r2SCAN+rVV10 run on HgAs2O6 [P-31m] finished: cell volume V = 102.2 Å³, number of formula units Z = 1
DFT-HSE06 run on trigonal Hg₃STe₂ [P3m1] finished: cell volume V = 386.7 Å³, number of formula units Z = 2
r2SCAN+D3(BJ)-ATM run on ZnGa4As4S [R3m] finished: cell volume V (hexagonal axes, Z = 3) = 658.4 Å³
r2SCAN+rVV10 run on Fr6SnCl8 [R-3] finished: cell volume V (hexagonal axes) = 1777 Å³, number of formula units Z = 3
DFT-PBEsol run on orthorhombic TaWN₂ [Cmc2₁] finished: cell volume V (16 atoms) = 165.3 Å³
PBEsol+D3(BJ) run on orthorhombic In₂AlN₃ [Cmc2₁] finished: cell volume V = 324.8 Å³, number of atoms in the cell = 24
DFT-PBE run on HfZrO₄ [Pc] finished: cell volume V (12 atoms) = 142.1 Å³
DFT-r2SCAN run on Ba12Au5O2 [C2/m] finished: cell volume V (Z = 2) = 1547 Å³
r2SCAN+rVV10+SOC run on cubic PbZn₃S₄ [P-43m] finished: cell volume V (8 atoms) = 181.8 Å³
r2SCAN+rVV10 run on AgBi5Nb4O18 [Cm] finished: cell volume V (56 atoms) = 745.9 Å³, volume per atom = 13.32 Å³
DFT-PBEsol run on tetragonal FeBi₂ [I4/mcm] finished: cell volume V = 266.2 Å³, number of atoms in the cell = 12
SG4 run on tetragonal Zn₅Cu₄ [I4/mmm] finished: cell volume V = 226.2 Å³, number of formula units Z = 2
DFT-r2SCAN run on orthorhombic Mg₂ZrO₄ [Pbam] finished: cell volume V = 160.4 Å³, number of formula units Z = 2
r2SCAN+D4 run on monoclinic CH₃BF₂ [P2₁/m] finished: cell volume V (14 atoms) = 146.2 Å³, volume per atom = 10.44 Å³
DFT-r2SCAN run on tetragonal YZrRhIr [P4mm] finished: cell volume V (4 atoms) = 75.84 Å³
DFT-r2SCAN run on NdPd4Sb12 [Im-3] finished: cell volume V (Z = 2) = 875.2 Å³
r2SCAN+rVV10 run on beta-CuN₃ finished: cell volume V (16 atoms) = 192.8 Å³
DFT-PBEsol run on tetragonal Cs₂Zr₉Ru₁₂Al₅Sb₂ [P-4m2] finished: cell volume V = 579.9 Å³, number of atoms in the cell = 30
DFT-r2SCAN run on tetragonal Ti₄N₃ [I4/mmm] finished: cell volume V (Z = 2) = 150.5 Å³, volume per atom = 10.75 Å³
r2SCAN0 run on rutile GeO₂ [P4₂/mnm] finished: cell volume V (6 atoms) = 54.30 Å³
SevenNet-l3i5 (machine-learned potential) run on tetragonal Pt₅ZnSe [P4/mmm] finished: cell volume V = 113.8 Å³, number of atoms in the cell = 7, volume per atom = 16.26 Å³
SCAN run on BiSbO4 [Cmmm] finished: cell volume V (Z = 2) = 170.5 Å³
DFT (LDA) run on tetragonal Mg₄NiCu [I422] finished: cell volume V (Z = 2) = 198.0 Å³
PET-MAD-S 1.6 (machine-learned potential) run on rhombohedral BeSiAs₂ [R3m] finished: cell volume V (hexagonal axes) = 228.5 Å³, number of formula units Z = 3
DFT-PBE run on monoclinic Fe₃Ni₄ [C2/m] finished: cell volume V = 158.2 Å³, number of formula units Z = 2
mBEEF run on InAuSb2 [Pmm2] finished: cell volume V (4 atoms) = 98.06 Å³
r2SCAN+U+rVV10 run on KPuVCl6 [P-31c] finished: cell volume V = 522.9 Å³, number of atoms in the cell = 18, volume per atom = 29.05 Å³
DFT-r2SCAN run on K2OsBr6 [C2/m] finished: cell volume V = 561.4 Å³, number of atoms in the cell = 18, volume per atom = 31.19 Å³
DFT-HSE06 run on Ti3Al [Pm-3n] finished: cell volume V = 133.1 Å³, number of formula units Z = 2
DFT-r2SCAN run on tetragonal Na₃BN₂ [P4₂/mnm] finished: cell volume V (12 atoms) = 165.1 Å³, volume per atom = 13.76 Å³
DFT-r2SCAN run on rhombohedral Li₂TaAsO₆ [R3] finished: cell volume V (hexagonal axes) = 284.8 Å³, number of formula units Z = 3
DFT-r2SCAN run on LiRu7 [P-3m1] finished: cell volume V = 220.3 Å³, number of formula units Z = 2